When α-cristobalite germanium dioxide (+0.8% biaxial strain in the (100) plane) is calculated with DFT (r2SCAN), the mean electron effective mass is 0.45 electron masses.